Within r²SCAN, Gd3WO6(BO3) [P63] is found to have a per-axis rms displacement of Gd atoms from equilibrium at 0 K of 0.031 angstrom, a per-axis rms displacement of W atoms from equilibrium at 0 K of 0.026 angstrom, a per-axis rms displacement of B atoms from equilibrium at 0 K of 0.051 angstrom and a per-axis rms displacement of O atoms from equilibrium at 0 K of 0.056 angstrom.
SrCuInSe3 [P21/m] was studied in r2SCAN+rVV10, where its elastic stiffness C46 equals 1.3 GPa.
Within r²SCAN, the (110) surface of ZrNb5 [Cmmm] (ending in Zr over Nb) is found to have a work function of 3.44 eV.
ε-ZrH2 [I4/mmm] was studied in r²SCAN, where its Im ε_inter at ħω = 0.5 eV equals 40, its Im ε_inter at ħω = 0.75 eV equals 35, its Im ε_inter at ħω = 1 eV equals 29, its Im ε_inter at ħω = 1.25 eV equals 26, its Im ε_inter at ħω = 1.5 eV equals 22 and its Im ε_inter at ħω = 2 eV equals 18.
The (10-10) surface plane of intermetallic CaGa2 [P63/mmc, hexagonal] (Ga termination above Ga and, on the other side, Ca termination above Ga) was studied in r²SCAN, where its avg. surface energy γs equals 1.25 J m-2 and its isotropic part of the mean tensile surface stress equals 0.4 N/m.
Mo2 S6 Se2 V1 W1 [P1, triclinic] was studied in HSE06+D3(BJ), where its theoretical VBM–CBM gap equals 0.00 eV.
LaGaBi2 [P4/mmm] was studied in r2SCAN+rVV10, where its N(EF) with SOC equals 0.60 per eV per atom.
Within r²SCAN, Pd2Au3In2 [C2/m] is found to have an Im ε_inter at ħω = 0.5 eV of 65, an Im ε_inter at ħω = 0.75 eV of 27, an Im ε_inter at ħω = 1 eV of 22, an Im ε_inter at ħω = 1.25 eV of 16, an Im ε_inter at ħω = 1.5 eV of 12 and an Im ε_inter at ħω = 2 eV of 8.5.
D1a MoNi4 was studied in r²SCAN, where its intraband plasma frequency equals 3.24 eV, its root-mean-square Fermi velocity equals 2.00 ×10⁵ m/s, its bulk resistivity × electron mean free path equals 11.0 ×10⁻¹⁶ Ω m², its ωp,min equals 2.94 eV, its largest principal plasma frequency equals 3.77 eV and its figure of merit ρλ along the optimal transport axis equals 8.86 ×10⁻¹⁶ Ω m².
francium calcium iodide (FrCaI3) [P63/mmc, hexagonal] was studied in r2SCAN+rVV10, where its average electron effective mass equals 0.75 m_0.
Sm2YIn3Te6 [C2/m] was studied in HSE06 (remark: 4f levels left out), where its theoretical VBM–CBM gap equals 0.15 eV.
lanthanum titanium boride (LaTiB4) [P6/mmm, hexagonal] was studied in r²SCAN, where its modulus of the titanium nuclear quadrupole coupling e²Qq/h equals 10.2 MHz, its highest Ti NQR frequency equals 2.18 MHz, its Vzz(B) equals 0.52 ×10²¹ V/m², its B quadrupolar asymmetry parameter ηQ equals 0.00, its modulus of the boron nuclear quadrupole coupling e²Qq/h equals 0.508 MHz and its highest B NQR frequency equals 0.254 MHz.